Computed values

lead zinc sulfide (PbZnS2) (space group P-4m2, No. 115) by DFT (PBEsol) => hole mass (harmonic mean over directions) 0.562 m_e
titanium indium tin boride (TiInSnB) (space group P-3m1, No. 164) by DFT (r2SCAN) => density 6.87 g/cm³, energy above competing phases 106 meV/atom, cohesive energy 4.55 eV/atom, states at Fermi level 0.36 per eV per atom
YGaI (space group P-3m1) by r²SCAN+rVV10 => spin polarisation of the current, negative for the minority spin 0.0 %, root-mean-square Fermi velocity 2.81 10⁵ m/s, lowest plasma frequency of any direction 0.71 eV, resistivity times mean free path 93.2 10⁻¹⁶ Ω m², resistivity times mean free path, along the best axis 71.6 10⁻¹⁶ Ω m², resistivity times mean free path, along the worst axis 234.7 10⁻¹⁶ Ω m²
Cs3Y7Se12 (space group Pnnm) by r²SCAN+rVV10 => density 4.74 g/cm³, energy above competing phases 2 meV/atom, cohesive energy 5.09 eV/atom
nickel hydride (Ni6H) (space group R-3, No. 148) by DFT (r2SCAN) => volume 9.3 Å³/atom
PbGeO4 (space group I4_1/a, No. 88) by hybrid DFT (HSE06) => calculated least direct gap 1.17 eV
calcium tantalum nitride (CaTaN2) (space group R-3m, No. 166) by DFT (r2SCAN) => density 8.59 g/cm³, states at Fermi level 0.313 per eV per atom
pyr-iron(III) fluoride by r²SCAN+U => density 2.69 g/cm³, energy above competing phases 31 meV/atom; vs experiment: FeF3 (hexagonal): density = 3.52 g/cm³